DFT results

| crystal | symmetry | theory | hull distance [meV atom⁻¹] | cohesive energy (E_coh) [eV/atom] | N(EF) [per eV per atom] | unenhanced Sommerfeld coefficient γ [mJ/(mol K²)] | crystal density [g/cm3] | DFT+SOC formation energy [eV/atom] |
|---|---|---|---|---|---|---|---|---|
| NiZrHf | #8 | r2SCAN | 40 | 5.86 | 0.91 | 6.45 | 9.84 | -0.298 |
| Ta2NiS4 | P-3m1 | r2SCAN+rVV10 | 66 | 5.89 | 0.18 | 3.01 | 7.88 | -1.047 |